Simulation summary

* FeNiGa (P3m1): DFT-r2SCAN E_hull 43 meV per atom, E_coh per atom 4.28 eV atom⁻¹, D(E_F) 0.49 per eV per atom, bare Sommerfeld coefficient 3.48 mJ/(mol K²), ρ_calc 8.58 g/cm3